First-principles data

compound  space group  method  calculated excess of the least direct gap over the band gap by DD-RSH-CAM [eV]
BeN4Si2Zn  I-4  DD-RSH-CAM with spin-orbit coupling  0.18
ordered Mg0.75Zn0.25S  Pmn2_1  DD-RSH-CAM with spin-orbit coupling  0.00